Calculated properties

K2PbGeO4 [No. 5] | LAK | conventional cell volume: 286.5 Å³ | number of formula units Z: 2 | volume per atom: 17.91 Å³